r2SCAN predicts that BaSrHg4 (P6/mmm) has a volume-normalized absorption cross section of a small nanosphere in water (400–700 nm) of 26 μm²/μm³ and a volume-normalized absorption cross section of a small nanosphere in water (700–1350 nm) of 7.8 μm²/μm³.
r2SCAN predicts that AlMg$_2$Sc$_3$ (P4/mmm) has a volume-normalized absorption cross section of a small nanosphere in water (400–700 nm) of 21 μm²/μm³ and a volume-normalized absorption cross section of a small nanosphere in water (700–1350 nm) of 5.1 μm²/μm³.
r2SCAN predicts that monoclinic HfLaN3Ta (P21/m) has a volume-normalized absorption cross section of a small nanosphere in water (400–700 nm) of 14 μm²/μm³ and a volume-normalized absorption cross section of a small nanosphere in water (700–1350 nm) of 8.0 μm²/μm³.
r2SCAN gives AuY$_6$Se$_5$ (C2/m) a volume-normalized absorption cross section of a small nanosphere in water (400–700 nm) of 31 μm²/μm³ and a volume-normalized absorption cross section of a small nanosphere in water (700–1350 nm) of 8.2 μm²/μm³.
r2SCAN predicts that Zn$_2$Mg$_2$Ba (I4/mmm) has a volume-normalized absorption cross section of a small nanosphere in water (400–700 nm) of 26 μm²/μm³ and a volume-normalized absorption cross section of a small nanosphere in water (700–1350 nm) of 5.7 μm²/μm³.
r2SCAN predicts that Ag$_4$MgY (C2/m) has a volume-normalized absorption cross section of a small nanosphere in water (400–700 nm) of 24 μm²/μm³ and a volume-normalized absorption cross section of a small nanosphere in water (700–1350 nm) of 5.8 μm²/μm³.
r2SCAN predicts that SrPt3ZnB (P6/mmm) has a volume-normalized absorption cross section of a small nanosphere in water (400–700 nm) of 20 μm²/μm³ and a volume-normalized absorption cross section of a small nanosphere in water (700–1350 nm) of 5.5 μm²/μm³.
r2SCAN predicts that Co$_2$CaSi (R-3m) has a volume-normalized absorption cross section of a small nanosphere in water (400–700 nm) of 20 μm²/μm³ and a volume-normalized absorption cross section of a small nanosphere in water (700–1350 nm) of 6.5 μm²/μm³.
r2SCAN predicts that GaSr$_2$Si$_3$ (Fmmm) has a volume-normalized absorption cross section of a small nanosphere in water (400–700 nm) of 18 μm²/μm³ and a volume-normalized absorption cross section of a small nanosphere in water (700–1350 nm) of 11 μm²/μm³.
r2SCAN predicts that Al$_6$GaTi$_2$ (C2/m) has a volume-normalized absorption cross section of a small nanosphere in water (400–700 nm) of 10 μm²/μm³ and a volume-normalized absorption cross section of a small nanosphere in water (700–1350 nm) of 3.4 μm²/μm³.
r2SCAN predicts that CuMnZr$_6$ (I4/mmm) has a volume-normalized absorption cross section of a small nanosphere in water (400–700 nm) of 16 μm²/μm³ and a volume-normalized absorption cross section of a small nanosphere in water (700–1350 nm) of 4.0 μm²/μm³.
r2SCAN predicts that Fe2RhIr (P4/mmm) has a volume-normalized absorption cross section of a small nanosphere in water (400–700 nm) of 7.2 μm²/μm³ and a volume-normalized absorption cross section of a small nanosphere in water (700–1350 nm) of 2.5 μm²/μm³.